Computed values

Calculations on hexagonal intermetallic La$_{2}$YMg$_{6}$ in P6/mmm, No. 191 with r2SCAN yield a real part of the dielectric function at 633 nm of -12 and an imaginary part of the relative permittivity at 633 nm of 18. Calculations on Y3Ir3Al in Cmcm with r2SCAN yield a real part of the dielectric function at 633 nm of -3.3 and an imaginary part of the relative permittivity at 633 nm of 17. Calculations on tetragonal intermetallic CaNi$_{2}$Al$_{9}$ in I4$_{1}$/amd, No. 141 with r2SCAN yield a real part of the dielectric function at 633 nm of -12 and an imaginary part of the relative permittivity at 633 nm of 28. Calculations on AlB2-type lutetium diboride with r2SCAN yield a real part of the dielectric function at 633 nm of 4.0 and an imaginary part of the relative permittivity at 633 nm of 8.0.